Computed values

3R-copper indium oxide / PBEsol+D3 / unit cell volume (hexagonal axes, 12 atoms): 164.4 Å³
AgCuHgI₄ in P222 / PBE / unit cell volume: 265.6 Å³ / number of atoms in the cell: 7
La₂MgCu₂ in Cmmm / r2SCAN / unit cell volume: 249.4 Å³ / number of formula units Z: 2
BaRu₂Si₂ in I4/mmm / PBE / unit cell volume (Z = 2): 207.8 Å³
Ta₂MnNi in P4/mmm / PBEsol / unit cell volume (4 atoms): 55.89 Å³
Ca4Ru6O19 in I23 / r2SCAN / unit cell volume: 746.5 Å³ / number of atoms in the cell: 58
CrCo₃ in Pm3̄m / vdW-DF2 / unit cell volume: 44.68 Å³ / number of formula units Z: 1
Lu₃Cr₂Ge₃ in Cmcm / PBE / unit cell volume (32 atoms): 625.6 Å³
YAcCr₂O₈ in F222 / r²SCAN+U / unit cell volume: 701.3 Å³ / number of atoms in the cell: 48
SiSn in P6₃mc / r2SCAN / unit cell volume: 108.7 Å³ / number of atoms in the cell: 4
wurtzite CdS in P63mc / r²SCAN+D4 / unit cell volume (Z = 2): 100.5 Å³
Pb₂ZnSn₃S₆ in C2/m / PET-MAD-S 1.6 (machine-learned potential) / unit cell volume: 590.1 Å³ / number of atoms in the cell: 24
TaMoSe₄ in P6̄m2 / rev-vdW-DF2 / unit cell volume: 127.9 Å³ / number of atoms in the cell: 6 / volume per atom: 21.31 Å³
MoNi₈Ir₂ in P1̄ / r2SCAN / unit cell volume (Z = 1): 128.8 Å³
luzonite-type In3GaAs4 in P-43m / PBEsol / unit cell volume: 214.1 Å³ / number of formula units Z: 1 / volume per atom: 26.76 Å³
Ba₃Sc₄O₉ in R3̄ / PBEsol / unit cell volume (hexagonal axes, 48 atoms): 680.2 Å³ / volume per atom: 14.17 Å³